Calculated properties

TaW (space group Pm-3m), (111) facet, outermost layer a half-occupied layer of W, subsurface Ta
functional: r²SCAN
work function φ: 4.1 eV

Cu2ZnGeSe2S2 (space group Fmm2), (010) facet, outermost layer ZnGeS2, subsurface Cu2Se2
functional: r²SCAN
work function φ: 5.5 eV

Ca11Bi10 (space group I4/mmm), (001) facet, outermost layer 4 Bi, subsurface Ca and 4 Ca
functional: r2SCAN+rVV10
work function φ: 3.7 eV

Ti2NbSi (space group P4_2/n), (110) facet
functional: r²SCAN
work function φ: 3.6 eV

Ho4BS3 (space group R-3m), (01-18) surface
functional: r²SCAN
work function φ: 2.8 eV

GdAg2Si2 (space group I4/mmm), (001) facet, outermost layer a half-occupied layer of Ag, subsurface Si
functional: r²SCAN
work function φ: 3.8 eV

MgPd2 (space group Pnma), (001) surface, 4.1 Å film
functional: r²SCAN
work function φ: 4.0 eV

Ti3C (space group Immm), (103) facet
functional: r²SCAN
work function φ: 3.8 eV

MnCoGe (space group P63/mmc), (10-10) surface, 3.5 Å film
functional: PBEsol+SOC
work function φ: 4.9 eV

Co5GeSi4 (space group P4/m), (110) facet, 4.5 Å film
functional: BEEF-vdW
work function φ: 5.0 eV

Co3Ga2Ge (space group Cmmm), (110) facet, outermost layer Ga, subsurface Co and Ge
functional: r²SCAN
work function φ: 4.4 eV

ScHfN2 (space group R-3m), (10-11) facet, outermost layer N, subsurface Hf
functional: r²SCAN
work function φ: 3.9 eV